## monoclinic HfO<sub>2</sub>, nitrogen substitutional on oxygen neighboring a silicon substitutional on hafnium (N<sub>O</sub>–Si<sub>Hf</sub>)
PBE0 results
metastable transition level ε(+/2+) measured from the VBM: 2.57 eV

## Cu<sub>2</sub>PSe<sub>4</sub> (I-42m)
r²SCAN results
EFG V<sub>zz</sub> (Cu): -0.94 ×10²¹ V/m²
η<sub>Q</sub>(Cu): 0.00
abs(C<sub>Q</sub>) for Cu: 4.98 MHz
highest Cu NQR frequency: 2.49 MHz
EFG V<sub>zz</sub> (P): -0.34 ×10²¹ V/m²
η<sub>Q</sub>(P): 0.00